Simulation summary

According to r²SCAN+rVV10, BaGeS2 (P21/c) (T/K = 300) has a frequency below which heat is carried in 100 nm grains (50%) of 46 cm-1 and a frequency below which heat is carried in 100 nm grains (90%) of 173 cm-1. According to r²SCAN+U, inverse spinel NiFe2O4 (Imma) (at 600 K) has a frequency below which heat is carried in 100 nm grains (50%) of 102 cm-1 and a frequency below which heat is carried in 100 nm grains (90%) of 265 cm-1.